DFT results

Task: estimate the SevenNet-l3i5 (machine-learned potential) result for rhombohedral BaSrI₂Cl₂ [R3m, no. 160].
Answer: formation energy -2.14 eV/atom

Task: estimate the r2SCAN result for Sr3RhAg [P21/c].
Answer: formation energy -0.21 eV/atom